Simulation summary

formula  symmetry  method  ρλ figure of merit for c-axis transport [10⁻¹⁶ Ω m²]
Ga2Cu2HfMg  P-3m1, No. 164  r²SCAN  12.70
LiAgSrSi2  I-4m2, No. 119  r²SCAN  13.24